DFT results

formula  space group  functional  result
HoPO4  I41/amd  r2SCAN+rVV10  unit-cell volume 279.6 Å³; number of formula units Z 4; volume per atom 11.65 Å³
magnesium cadmium telluride (MgCd4Te5)  Imm2  PET-OMat-S (machine-learned potential)  unit-cell volume 719.5 Å³; number of formula units Z 2
Cu2ZnGeSeSTe2  Cm  r2SCAN+D3(BJ)-ATM  unit-cell volume 371.1 Å³; number of atoms in the cell 16
Ge7Sn  Cm  GFN1-xTB (tight binding)  unit-cell volume 402.8 Å³; number of formula units Z 2